We ran r2SCAN+rVV10 on BiLa4Te7 (No. 115) and found that its E_above_hull is 11 meV per atom, its atomization energy per atom is 4.68 eV/atom, its D(E_F) is 0.18 per eV per atom, its band value of the electronic specific heat coefficient is 4.9 mJ/(mol K²), its theoretical density is 7.17 g/cm³ and its formation energy per atom including spin-orbit coupling is -1.597 eV/atom.
When PtZrHf2 (No. 123) is calculated with r2SCAN meta-GGA, the E_above_hull is 74 meV per atom, the atomization energy per atom is 6.59 eV/atom, the D(E_F) is 0.79 per eV per atom, the band value of the electronic specific heat coefficient is 7.48 mJ/(mol K²), the theoretical density is 13.23 g/cm³ and the formation energy per atom including spin-orbit coupling is -0.564 eV/atom.
We ran r2SCAN+rVV10 on Ba2PtSbN (P4/mmm) and found that its E_above_hull is 73 meV per atom, its atomization energy per atom is 4.57 eV/atom, its D(E_F) is 0.26 per eV per atom, its band value of the electronic specific heat coefficient is 3.00 mJ/(mol K²), its theoretical density is 7.35 g/cm³ and its formation energy per atom including spin-orbit coupling is -0.931 eV/atom.
We ran r2SCAN meta-GGA on Au4Mg3Y (No. 123) and found that its E_above_hull is 35 meV per atom, its atomization energy per atom is 3.55 eV/atom, its D(E_F) is 0.39 per eV per atom, its band value of the electronic specific heat coefficient is 7.44 mJ/(mol K²), its theoretical density is 10.31 g/cm³ and its formation energy per atom including spin-orbit coupling is -0.692 eV/atom.